Calculated properties

cubic K3OI (Pm-3m) by GGA-PBEsol => unit-cell volume 146.2 Å³, number of atoms in the cell 5, volume per atom 29.25 Å³
Hg2CdTe3 (C2) by GGA-PBE => volume of the unit cell (12 atoms) 405.2 Å³, volume per atom 33.77 Å³